AcNpO6Y [P-31c] by r²SCAN => site moments (Np) 1.02 μB, site moments (O) -0.04 μB
CsMgMoF6 [Imma] by r2SCAN+U => site moments (Mo) 1.73 μB
Y5Rh2Bi [I4/mcm] by r²SCAN => site moments (Rh) 0.04 μB
AcF12Rb2Zn3 [R-3m] by r²SCAN => site moments (Zn) 0.12 μB
Cl6LiNa2V [R3] by r2SCAN+U => site moments (V) 1.76 μB
Pd8PtCu2 [C2/m] by r²SCAN => site moments (Pt) 0.18 μB
Fe2TiV [Fm-3m] by r²SCAN => site moments (Ti) -0.81 μB, site moments (V) -1.55 μB, site moments (Fe) 2.23 μB
FeS2Ti6 [P-62m] by r²SCAN => site moments (Fe) 1.01 μB